Computed values

Si3O5F2 (Ama2, orthorhombic) was studied in HSE, where its calculated least direct gap equals 7.92 eV.
Within r2SCAN+rVV10, Be3ZnPo2Te2 (C2) is found to have a volume of 25.0 Å³/atom.
Within r²SCAN, NpRh2GaSi (P4/nmm) is found to have a calculated band gap of 0.00 eV.
Cs2CdP2O7 (Pnma, orthorhombic) was studied in r²SCAN, where its density equals 4.04 g/cm³, its energy above competing phases equals -22 meV/atom and its cohesive energy equals 4.75 eV/atom.